When Ta2NbSi (space group No. 82) is calculated with PBE, the mean atomic volume is 17.1 Å3/atom.